Within r2SCAN meta-GGA, scottyite (BaCu₂Si₂O₇) is found to have an electron band mass of 9.30 mₑ.

Within r2SCAN meta-GGA, a random alloy of Al₂.₅Ru₁.₅C₃ (R3̄m) is found to have an average volume per atom of 11.7 A^3/atom.